r2SCAN+rVV10 run on monoclinic Cs2NaLi2I5 in C2/m finished: Vzz(Cs) = -2.66 ×10²¹ V/m², Cs quadrupolar asymmetry parameter ηQ = 0.91, abs(CQ) for Cs = 0.220 MHz, highest-frequency Cs NQR line = 0.043 MHz, Vzz(Na) = -0.105 ×10²¹ V/m², Na quadrupolar asymmetry parameter ηQ = 0.91
r2SCAN+U run on tetragonal PaWO4 in I-4m2 finished: Vzz(W) = -7.52 ×10²¹ V/m², W quadrupolar asymmetry parameter ηQ = 0.01
r2SCAN+rVV10 run on monoclinic CsZnGaBr4 in P2_1/m finished: Vzz(Cs) = 1.99 ×10²¹ V/m², Cs quadrupolar asymmetry parameter ηQ = 0.03, abs(CQ) for Cs = 0.165 MHz, highest-frequency Cs NQR line = 0.035 MHz, Vzz(Zn) = -1.60 ×10²¹ V/m², Zn quadrupolar asymmetry parameter ηQ = 0.62
r2SCAN run on rhombohedral Mo3S3I in R-3 finished: Vzz(Mo) = 3.43 ×10²¹ V/m², Mo quadrupolar asymmetry parameter ηQ = 0.29, abs(CQ) for Mo = 1.82 MHz, highest-frequency Mo NQR line = 0.538 MHz, Vzz(S) = -3.16 ×10²¹ V/m², S quadrupolar asymmetry parameter ηQ = 0.59